First-principles data

compound	space group	method	result
KH2TeCl8	P-1	r2SCAN+rVV10	energy above hull 46 meV/atom; cohesive energy 2.47 eV/atom; states at Fermi level 0.26 per eV per atom; unenhanced Sommerfeld coefficient 7.4 mJ/(mol K²); density 2.34 g/cm³; formation energy with spin-orbit coupling -0.915 eV/atom
VPd14Ag	No. 123	r2SCAN meta-GGA	energy above hull 20 meV/atom; cohesive energy 4.15 eV/atom; states at Fermi level 1.16 per eV per atom; unenhanced Sommerfeld coefficient 43.7 mJ/(mol K²); density 11.45 g/cm³
SrYAgIn	No. 216	r2SCAN meta-GGA	energy above hull 86 meV/atom; cohesive energy 3.17 eV/atom; states at Fermi level 0.71 per eV per atom; unenhanced Sommerfeld coefficient 6.72 mJ/(mol K²); density 5.91 g/cm³
Ti4Pd4Au	No. 139	r2SCAN meta-GGA	energy above hull 92 meV/atom; cohesive energy 4.77 eV/atom; states at Fermi level 0.90 per eV per atom; unenhanced Sommerfeld coefficient 18.99 mJ/(mol K²); density 9.60 g/cm³; formation energy with spin-orbit coupling -0.495 eV/atom